Q: What does r2SCAN+rVV10 give for hexagonal LaBr3 [P63/m, No. 176]?
A: The highest value of the Brillouin figure n⁷p²/(ρv) is 356.4 10⁻⁹ m² s/kg, the pressure dependence of the mean index of refraction d⟨n⟩/dP is 23.85 10⁻³ per GPa, the maximum stress-optic coefficient is 8.37 per TPa and the maximum M_2 (longitudinal acoustic mode) is 24.1 10⁻¹⁵ s³/kg.

Q: What does r2SCAN+rVV10 give for orthorhombic Na3AlP2 [Ibam, No. 72]?
A: The highest value of the Brillouin figure n⁷p²/(ρv) is 158.2 10⁻⁹ m² s/kg, the maximum stress-optic coefficient is 18.7 per TPa and the maximum M_2 (longitudinal acoustic mode) is 5.38 10⁻¹⁵ s³/kg.

Q: What does r2SCAN+rVV10 give for CsMgAs [P4/nmm]?
A: The highest value of the Brillouin figure n⁷p²/(ρv) is 409.7 10⁻⁹ m² s/kg, the pressure dependence of the mean index of refraction d⟨n⟩/dP is 15.62 10⁻³ per GPa, the maximum stress-optic coefficient is 22.22 per TPa and the maximum M_2 (longitudinal acoustic mode) is 50.1 10⁻¹⁵ s³/kg.